Computed values

r²SCAN with HSE06 band edges run on yttrium scandium nitride (Y5ScN6) (space group C2/m, No. 12), yttrium on the scandium site, optimal growth conditions for forming the defect (remark: Its formation energy is below zero at every Fermi level, so either the crystal takes up this defect in bulk, or a competing phase that would limit it isn't listed) finished: formation energy at the VBM for charge state 0 = -0.33 eV
DFT (PBEsol) run on calcium cobalt ruthenium germanide (CaCoRuGe2) (space group I-4m2, No. 119), +2.4% [001] uniaxial strain finished: average volume per atom = 17 Å3/atom
r2SCAN meta-GGA run on Zr-Ni-Au-In compound ZrNiAuIn (space group F-43m, No. 216) finished: E_form = -0.4 eV/atom
r²SCAN+rVV10 and PBEsol+U run on BaFe2Se3 (space group Pmc21) finished: highest electromechanical coupling k² in the thickness-shear mode = 0.6 %, largest effective e_31 of a substrate-clamped film = 0.21 C/m2, maximum energy harvesting figure of merit = 0.23 GPa
r²SCAN+rVV10 with HSE06 band edges run on ZnMoTeO6 (space group P21212, No. 18), holmium replacing tellurium finished: number of unpaired electrons outside 4f shells in charge state +1 = 0.00, number of unpaired electrons outside 4f shells in charge state 0 = 1, number of unpaired electrons outside 4f shells in charge state -1 = 0.00
r2SCAN meta-GGA run on Ag3GeF9 (space group C2/c) finished: stiffness coefficient c44 = 19.8 GPa, stiffness coefficient c55 = 19.4 GPa, stiffness coefficient c66 = 9.6 GPa, stiffness coefficient c15 = -15.0 GPa, stiffness coefficient c25 = -0.3 GPa, stiffness coefficient c35 = 9.7 GPa
r2SCAN meta-GGA run on YAlB2O6 (space group C2/c, No. 15) finished: electronic contribution to the dielectric constant from r2SCAN = 3.37
HSE06 + spin-orbit coupling run on Ca2HfZrN4 (space group P2/m), holes finished: Seebeck coefficient α for a doping density of 1e+18/cm³ at 300 K = 424 μV K⁻¹, Seebeck coefficient α for a doping density of 1e+19/cm³ at 300 K = 239 μV K⁻¹, Seebeck coefficient α for a doping density of 1e+20/cm³ at 300 K = 108 μV K⁻¹, Seebeck coefficient α for a doping density of 1e+21/cm³ at 300 K = 34 μV K⁻¹
r²SCAN+D3(BJ) run on Ga8Te5S3 (space group P3m1), N substituting for S (site 2 of 3), 1 in 9 finished: lattice parameter along the a axis = 3.877 Å, lattice parameter c = 32.27 Å, average of the 3 shortest interatomic distances from the doping site = 1.966 Å, atomic volume change ΔΩ/Ω_0 = -2.714 %
r²SCAN+U run on strontium titanium niobium oxide (Sr4Ti3NbO12) (space group Im-3m, No. 229) finished: computed bandgap = 0.0 eV
r2SCAN meta-GGA run on FeNiPt3 (space group C2/c) finished: electronic DOS at the Fermi energy = 0.80 per eV per atom
HSE06 hybrid DFT run on sodium molybdenum oxide (NaMo2O4) (space group P-1, No. 2), treated as non-magnetic finished: E_form = -1.9 eV/atom